Simulation summary

Ba6Mn2Na2O17Ta2 (space group P-3m1) by r²SCAN+U → formation energy relative to the convex hull 0.0 meV per atom, volumetric mass density 6.12 g/cm^3, ΔHf (incl. SOC) -2.827 eV/atom
OSeTl4 (space group P2_1/m) by r²SCAN+rVV10 → formation energy relative to the convex hull 48 meV per atom, cohesive energy Ec 3.00 eV/atom, volumetric mass density 8.82 g/cm^3, ΔHf (incl. SOC) -0.436 eV/atom
AcCeLi2Se4 (space group P2/m) by r²SCAN+rVV10 → formation energy relative to the convex hull 66 meV per atom, cohesive energy Ec 4.69 eV/atom, volumetric mass density 5.50 g/cm^3, ΔHf (incl. SOC) -1.911 eV/atom
AgMgVO4 (space group I-4) by r2SCAN → formation energy relative to the convex hull 62 meV per atom, cohesive energy Ec 5.12 eV/atom, volumetric mass density 3.80 g/cm^3
In2MoO6 (space group P4_2/mnm) by r2SCAN → formation energy relative to the convex hull 79 meV per atom, cohesive energy Ec 4.95 eV/atom, volumetric mass density 6.33 g/cm^3
Ca2F11Pa (space group Ibam) by r2SCAN → formation energy relative to the convex hull 50 meV per atom, cohesive energy Ec 4.95 eV/atom, volumetric mass density 3.58 g/cm^3, ΔHf (incl. SOC) -3.511 eV/atom
Br6CdGeTl2 (space group R3) by r²SCAN+rVV10 → formation energy relative to the convex hull 53 meV per atom, cohesive energy Ec 2.74 eV/atom, volumetric mass density 5.70 g/cm^3, ΔHf (incl. SOC) -0.799 eV/atom
FrKSnS3 (space group C2/m) by r²SCAN+rVV10 → formation energy relative to the convex hull 0.0 meV per atom, volumetric mass density 3.99 g/cm^3, ΔHf (incl. SOC) -1.108 eV/atom
FeTi(PO4)2 (space group P1) by r²SCAN+U → formation energy relative to the convex hull 19 meV per atom, volumetric mass density 3.32 g/cm^3
AgS4ScTi (space group Imma) by r2SCAN → formation energy relative to the convex hull 0.0 meV per atom, cohesive energy Ec 4.81 eV/atom, volumetric mass density 3.78 g/cm^3
NaOPS3Zn (space group P1) by r2SCAN → formation energy relative to the convex hull 58 meV per atom, cohesive energy Ec 3.65 eV/atom, volumetric mass density 2.66 g/cm^3
Ba8ORh3 (space group R-3m) by r²SCAN+rVV10 → formation energy relative to the convex hull 44 meV per atom, cohesive energy Ec 3.76 eV/atom, volumetric mass density 4.98 g/cm^3
cesium fluorosulfate (CsSO3F) (space group P2_1/c) by r2SCAN → formation energy relative to the convex hull 0.0 meV per atom, cohesive energy Ec 4.17 eV/atom, volumetric mass density 3.43 g/cm^3
Cr2KO8Tl3 (space group P-3m1) by r2SCAN → formation energy relative to the convex hull 3 meV per atom, cohesive energy Ec 4.32 eV/atom, volumetric mass density 5.90 g/cm^3, ΔHf (incl. SOC) -1.652 eV/atom
Co2Na4O5Rb2 (space group P4_2/mnm) by r²SCAN+U → formation energy relative to the convex hull 0.0 meV per atom, volumetric mass density 3.64 g/cm^3
C6H2O2N2Cl2 (space group P-1) by r²SCAN+rVV10 → formation energy relative to the convex hull 544 meV per atom, cohesive energy Ec 4.87 eV/atom, volumetric mass density 1.89 g/cm^3